With RPBE, we obtain for cubic niobium mononitride a unit cell volume of 86.94 Å³ and a number of formula units Z of 4.
With r2SCAN+rVV10, we obtain for AgInTe2 (Cmmm) a unit cell volume of 565.8 Å³ and a number of formula units Z of 4.
With r2SCAN+rVV10, we obtain for tetragonal RbBa4Sb3O (I4/mcm) a unit cell volume (Z = 4) of 1320 Å³.
With PET-MAD-S 1.6 (machine-learned potential), we obtain for cubic perovskite BTO a unit cell volume of 63.70 Å³, a number of formula units Z of 1 and a volume per atom of 12.74 Å³.
With PBEsol, we obtain for CdO (Fm-3m) a conventional cell volume of 103.2 Å³ and a number of formula units Z of 4.
With LDA, we obtain for wurtzite InSb (P63mc) a cell volume V of 133.7 Å³ and a number of atoms in the cell of 4.
Calculations on monoclinic ordered Na0.5Li0.5IO3 (Pc) with PBEsol yield a cell volume V (20 atoms) of 336.5 Å³ and a volume per atom of 16.83 Å³.
With r2SCAN, we obtain for Mg4Ag3Ge (R-3m) a conventional cell volume (hexagonal axes, Z = 3) of 437.7 Å³.